Task: estimate the DFT-r2SCAN result for AlAgSTe (space group No. 9).
Answer: mean Al–neighbor distance (2 nearest neighbors) 2.282 Å